{"formula": "Y2Pt6Ge", "sg": "P-3m1", "xc": "DFT (r2SCAN)", "electron occupation of the 4p subshell per germanium atom": 2.8, "occupied Ge 4p band center relative to the Fermi level [eV]": -4.89}
{"formula": "Ba3InN", "sg": "P-1", "xc": "r2SCAN+rVV10", "electron occupation of the 5p subshell per barium atom": 5.9, "occupied Ba 5p band center relative to the Fermi level [eV]": -13.78, "electron occupation of the 5s subshell per indium atom": 1.5, "occupied In 5s band center relative to the Fermi level [eV]": -4.89, "electron occupation of the 5p subshell per indium atom": 2.8, "occupied In 5p band center relative to the Fermi level [eV]": -0.80}
{"formula": "TlCrWO6", "sg": "P312", "xc": "r2SCAN+U", "electron occupation of the 6s subshell per thallium atom": 0.7, "centroid of the occupied Tl 6s PDOS (E_VBM = 0) [eV]": -6.34, "electron occupation of the 6p subshell per thallium atom": 0.6, "centroid of the occupied Tl 6p PDOS (E_VBM = 0) [eV]": -4.55, "electron occupation of the 3d subshell per chromium atom": 4.1, "centroid of the occupied Cr 3d PDOS (E_VBM = 0) [eV]": -2.14}
{"formula": "NaTl2Ni2F7", "sg": "I4/mmm", "xc": "r2SCAN+U", "electron occupation of the 2p subshell per fluorine atom": 5.7, "centroid of the occupied F 2p PDOS (E_VBM = 0) [eV]": -3.10}
{"formula": "scheelite-type erbium orthovanadate", "xc": "DFT (r2SCAN)", "electron occupation of the 5d subshell per erbium atom": 1.1, "centroid of the occupied Er 5d PDOS (E_VBM = 0) [eV]": -3.13, "electron occupation of the 3d subshell per vanadium atom": 2.9, "centroid of the occupied V 3d PDOS (E_VBM = 0) [eV]": -3.38, "electron occupation of the 2p subshell per oxygen atom": 4.8, "centroid of the occupied O 2p PDOS (E_VBM = 0) [eV]": -2.30}
{"formula": "C15H14BrNO4", "sg": "P1", "xc": "r2SCAN+rVV10", "electron occupation of the 2p subshell per carbon atom": 2.7, "centroid of the occupied C 2p PDOS (E_VBM = 0) [eV]": -4.82, "electron occupation of the 1s subshell per hydrogen atom": 0.7, "centroid of the occupied H 1s PDOS (E_VBM = 0) [eV]": -5.25, "electron occupation of the 2p subshell per oxygen atom": 4.5, "centroid of the occupied O 2p PDOS (E_VBM = 0) [eV]": -3.83}
{"formula": "CsH2PO4 (CDP)", "sg": "P21/c", "xc": "DFT (r2SCAN)", "electron occupation of the 2p subshell per oxygen atom": 5.1, "centroid of the occupied O 2p PDOS (E_VBM = 0) [eV]": -2.69}
{"formula": "CaPd3P2", "sg": "C2/m", "xc": "DFT (r2SCAN)", "electron occupation of the 4d subshell per palladium atom": 9.2, "occupied Pd 4d band center relative to the Fermi level [eV]": -3.63, "electron occupation of the 3p subshell per phosphorus atom": 3.9, "occupied P 3p band center relative to the Fermi level [eV]": -4.18}
{"formula": "Nb2Mo4Zn3C3", "sg": "C2/c", "xc": "DFT (r2SCAN)", "electron occupation of the 2p subshell per carbon atom": 3.1, "occupied C 2p band center relative to the Fermi level [eV]": -5.46}
{"formula": "CuAsBr", "sg": "R-3m", "xc": "r2SCAN+rVV10", "electron occupation of the 3d subshell per copper atom": 9.8, "occupied Cu 3d band center relative to the Fermi level [eV]": -2.09, "electron occupation of the 4s subshell per arsenic atom": 1.7, "occupied As 4s band center relative to the Fermi level [eV]": -11.87, "electron occupation of the 4p subshell per arsenic atom": 3.3, "electron occupation of the 4p subshell per bromine atom": 5.5}
{"formula": "BaAu3In3", "sg": "Pmmn", "xc": "DFT (r2SCAN)", "electron occupation of the 5p subshell per barium atom": 6.0, "occupied Ba 5p band center relative to the Fermi level [eV]": -13.78, "electron occupation of the 5d subshell per gold atom": 9.7, "occupied Au 5d band center relative to the Fermi level [eV]": -4.73, "electron occupation of the 5s subshell per indium atom": 1.3, "occupied In 5s band center relative to the Fermi level [eV]": -5.39}
{"formula": "AcPaS4", "sg": "P4/mmm", "xc": "r2SCAN+rVV10", "electron occupation of the 6d subshell per actinium atom": 1.8, "electron occupation of the 5f subshell per actinium atom": 0.5, "centroid of the occupied Ac 5f PDOS (E_VBM = 0) [eV]": -2.70, "electron occupation of the 6d subshell per protactinium atom": 2.5, "electron occupation of the 5f subshell per protactinium atom": 1.7, "centroid of the occupied Pa 5f PDOS (E_VBM = 0) [eV]": -1.96}
{"formula": "C16H11N2OP", "sg": "P-1", "xc": "r2SCAN+rVV10", "electron occupation of the 2p subshell per oxygen atom": 4.9, "centroid of the occupied O 2p PDOS (E_VBM = 0) [eV]": -2.07, "electron occupation of the 2p subshell per nitrogen atom": 3.6, "centroid of the occupied N 2p PDOS (E_VBM = 0) [eV]": -3.06}
{"formula": "TlIn2PuI6", "sg": "R3", "xc": "r2SCAN+U", "electron occupation of the 6s subshell per thallium atom": 2.0, "centroid of the occupied Tl 6s PDOS (E_VBM = 0) [eV]": -4.61, "electron occupation of the 6p subshell per thallium atom": 0.9, "electron occupation of the 5s subshell per indium atom": 2.0, "centroid of the occupied In 5s PDOS (E_VBM = 0) [eV]": -2.73, "electron occupation of the 5p subshell per indium atom": 0.9}
{"formula": "Ti3Mn3Ge2Si", "sg": "P-62m", "xc": "DFT (r2SCAN)", "electron occupation of the 4p subshell per germanium atom": 3.4, "occupied Ge 4p band center relative to the Fermi level [eV]": -3.31, "electron occupation of the 3p subshell per silicon atom": 3.4, "occupied Si 3p band center relative to the Fermi level [eV]": -3.77}
{"formula": "Zn2MnAl3S8", "sg": "R-3m", "xc": "DFT (r2SCAN)", "electron occupation of the 3d subshell per zinc atom": 10, "occupied Zn 3d band center relative to the Fermi level [eV]": -7.38, "electron occupation of the 3d subshell per manganese atom": 5.2, "occupied Mn 3d band center relative to the Fermi level [eV]": -3.72, "electron occupation of the 3p subshell per aluminum atom": 1.7, "electron occupation of the 3p subshell per sulfur atom": 4.9}
{"formula": "SrB4S7", "sg": "Pmn21", "xc": "DFT (r2SCAN)", "electron occupation of the 2p subshell per boron atom": 2.3, "electron occupation of the 3p subshell per sulfur atom": 4.4, "centroid of the occupied S 3p PDOS (E_VBM = 0) [eV]": -3.12}
{"formula": "MgNiW2O8", "sg": "P1", "xc": "r2SCAN+U", "electron occupation of the 3d subshell per nickel atom": 8.2, "centroid of the occupied Ni 3d PDOS (E_VBM = 0) [eV]": -2.28, "electron occupation of the 5d subshell per tungsten atom": 3.0, "centroid of the occupied W 5d PDOS (E_VBM = 0) [eV]": -4.18, "electron occupation of the 2p subshell per oxygen atom": 4.9, "centroid of the occupied O 2p PDOS (E_VBM = 0) [eV]": -2.62}
{"formula": "Cu2As", "sg": "P4/nmm", "xc": "DFT (r2SCAN)", "electron occupation of the 3d subshell per copper atom": 9.7, "occupied Cu 3d band center relative to the Fermi level [eV]": -3.28, "electron occupation of the 4s subshell per arsenic atom": 1.8, "occupied As 4s band center relative to the Fermi level [eV]": -11.43, "electron occupation of the 4p subshell per arsenic atom": 4.0, "occupied As 4p band center relative to the Fermi level [eV]": -4.06}
{"formula": "Bi2ScCrO6", "sg": "P21/c", "xc": "r2SCAN+U", "electron occupation of the 3d subshell per chromium atom": 4.1, "centroid of the occupied Cr 3d PDOS (E_VBM = 0) [eV]": -2.31, "electron occupation of the 2p subshell per oxygen atom": 5.0, "centroid of the occupied O 2p PDOS (E_VBM = 0) [eV]": -3.24}
{"formula": "Co3Sb(PO4)4", "sg": "Pm", "xc": "r2SCAN+U", "electron occupation of the 3p subshell per phosphorus atom": 1.1, "centroid of the occupied P 3p PDOS (E_VBM = 0) [eV]": -6.22, "electron occupation of the 2p subshell per oxygen atom": 5.0, "centroid of the occupied O 2p PDOS (E_VBM = 0) [eV]": -4.17}
{"formula": "Sr5La6Nb4O24", "sg": "C2/c", "xc": "DFT (r2SCAN)", "electron occupation of the 5d subshell per lanthanum atom": 1.1, "centroid of the occupied La 5d PDOS (E_VBM = 0) [eV]": -2.31, "electron occupation of the 4f subshell per lanthanum atom": 0.2, "centroid of the occupied La 4f PDOS (E_VBM = 0) [eV]": -1.38, "electron occupation of the 4d subshell per niobium atom": 2.5, "centroid of the occupied Nb 4d PDOS (E_VBM = 0) [eV]": -3.24}
{"formula": "CdCoF6", "sg": "R-3", "xc": "r2SCAN+U", "electron occupation of the 4d subshell per cadmium atom": 9.9, "centroid of the occupied Cd 4d PDOS (E_VBM = 0) [eV]": -4.82, "electron occupation of the 3d subshell per cobalt atom": 6.7, "centroid of the occupied Co 3d PDOS (E_VBM = 0) [eV]": -3.46, "electron occupation of the 2p subshell per fluorine atom": 5.6, "centroid of the occupied F 2p PDOS (E_VBM = 0) [eV]": -2.14}
{"formula": "Ca3Pm2UN6", "sg": "C2/m", "xc": "DFT (r2SCAN)", "electron occupation of the 2p subshell per nitrogen atom": 4.2, "centroid of the occupied N 2p PDOS (E_VBM = 0) [eV]": -1.30}